Computed values

When Sn4As3 (space group R-3m) is calculated with optB86b-vdW, the cell volume V (hexagonal axes) is 533.2 Å³ and the number of formula units Z is 3.
When trigonal InBaSiH (space group P3m1, no. 156) is calculated with r²SCAN+rVV10, the cell volume V is 92.12 Å³ and the number of formula units Z is 1.
We ran MACE-MPA-0 (machine-learned potential) on orthorhombic Ni2Pt3MnFe2 (space group Pmmm, no. 47) and found that its cell volume V (8 atoms) is 108.0 Å³ and its volume per atom is 13.50 Å³.
We ran DFT-HSE06 on cubic InPdPtY (space group F-43m, no. 216) and found that its cell volume V (Z = 4) is 308.6 Å³.